rhombohedral Na₅Al₂ in R3̄m / SevenNet-0 (machine-learned potential) / unit cell volume (hexagonal axes, 21 atoms) 585.9 Å³
Nb3Rh in Pm-3n / HSE06 / unit cell volume (Z = 2) 134.0 Å³